Simulation summary

At the rev-vdW-DF2 level, Ge1 Sb2 Se1 Te3 [Pm, monoclinic] (biaxially strained by -1% in the (001) plane) shows a distance from antimony to the furthest atom in its first coordination sphere of 3.178 Å and a lattice strain Δd/d0 of the (001) planes of 1.161 %.